Computed values

r2SCAN+U+rVV10 shifted to the HSE06 gap run on Tl2Mn2Br7 (P-1, triclinic) finished: calculated onset above band gap = 0.39 eV, onset of direct absorption at 10 per μm = 0.95 eV, efficiency of an ideal solar cell 0.5 μm thick by direct absorption = 10.0 %